[PBEsol] SrSn4Se5 in Immm: volume = 27.2 Å³ per atom
[r2SCAN+rVV10] Fm-3m Au(111) on P6/mmm LaCu2(0001): work of separation (WoS) = 2.57 J/m², shortest nearest-neighbour distance across the interface = 2.55 Å, work function of Au minus that of LaCu2 = 0.912 eV
[r2SCAN+U] BaFe(PO4)F2 in P21/c: elastic stiffness C46 = -12.3 GPa
[r2SCAN] NbV6Mo in Amm2: mean atoms-in-molecules (AIM) charge on Nb = -0.09 e, mean atoms-in-molecules (AIM) charge on V = 0.19 e, mean atoms-in-molecules (AIM) charge on Mo = -1.06 e
[r2SCAN] gamma-bismuth triborate, at 600 K: third-order force as a percentage of the second-order force for classical thermal displacements = 14, percent of heat-carrying phonon scattering due to four-phonon processes = 10, percentage of lattice thermal conductivity from wave-like tunnelling = 38
[r2SCAN] Hf3Pd2Zn7 in R-3m: mean atoms-in-molecules (AIM) charge on Hf = 1.29 e, mean atoms-in-molecules (AIM) charge on Pd = -0.90 e, mean atoms-in-molecules (AIM) charge on Zn = -0.30 e
[r2SCAN with spin–orbit coupling] ordered CdSn0.5Si0.5As2 in I-42m (remark: The undoped crystal's own electrons and holes change the coefficient by 10 μV/K or more up to 10¹⁹ per cm³ at 300 K, up to 10²⁰ at 600 K and up to 10²⁰ at 900 K, and the second set's often at heavier doping and lower temperature too. Those values, of which some even have their sign reversed, hang on the gap, and on giving electrons and holes the same relaxation time. r2SCAN usually makes a gap too narrow): undoped electrical conductivity over relaxation time along the a axis at 300 K = 1.4 ×10¹⁸ per Ω m s, undoped electrical conductivity over relaxation time along the a axis at 600 K = 5.3 ×10¹⁸ per Ω m s, undoped electrical conductivity over relaxation time along the a axis at 900 K = 11 ×10¹⁸ per Ω m s, undoped conductivity σ along lattice vector c divided by scattering time τ at 300 K = 0.82 ×10¹⁸ per Ω m s, undoped conductivity σ along lattice vector c divided by scattering time τ at 600 K = 2.8 ×10¹⁸ per Ω m s, undoped conductivity σ along lattice vector c divided by scattering time τ at 900 K = 5.3 ×10¹⁸ per Ω m s
[r2SCAN+rVV10 shifted to the HSE06 gap] K2AgRhBr6 in P-3m1: theoretical onset–gap separation (E_onset − E_gap) = 0.22 eV, direct optical absorption onset E_onset at 10 μm⁻¹ = 3.18 eV, α_dir(589 nm) = 0.00 per μm, ideal solar conversion efficiency of a 0.5 micron thick PV cell without phonon-assisted absorption = 11.8 %
[r2SCAN] Sc5Rh6Cu in Immm (remark: metallic, and in good metals electrons carry most of the heat): B/G ratio = 2.58, v_l = 5.44 km/s, v_t = 2.75 km/s, Debye velocity = 3.08 km/s, Debye characteristic temperature = 366 K, minimum lattice thermal conductivity κ_min = 0.97 W/m-K
[r2SCAN+U] CsFeO4 in Pnma: E_VBM − E_VBM(opposite spin) = 0.72 eV, width of the fully spin-polarized energy window above the CBM = 0.75 eV
[HSE06] CrB-type yttrium monosilicide: density of electronic states g(E) within roughly 0.4 eV on either side of the Fermi level = 0.406 states/eV per atom
[HSE06 with spin–orbit coupling] ordered ZnTe0.75Se0.25 in P-43m: intrinsic thermopower at 900 K with a scattering rate proportional to the density of states = -943 μV K⁻¹
[HSE06] Tl2PrScTe4 in P2/m (remark: 4f levels left out): theoretical minimum vertical gap between the valence and conduction bands = 0.71 eV
[LAK] MoSn2 in I4/mcm: density of electronic states g(E) within roughly 0.4 eV on either side of the Fermi level = 0.405 states/eV per atom
[r2SCAN] BaMg4Si3 in P4/mmm: ρλ product along the least favorable axis = 144 ×10⁻¹⁶ Ω m²
[LDA] Ca2MgAuN in P4/mmm: stiffness matrix element C33 = 138.7 GPa, stiffness matrix element C44 = 42.16 GPa, Voigt-Reuss-Hill Poisson ratio ν_VRH = 0.261, polycrystalline longitudinal sound velocity = 4.888 km/s, speed of sound (shear waves, polycrystal) = 2.781 km/s, Debye temperature from elastic constants = 345.9 K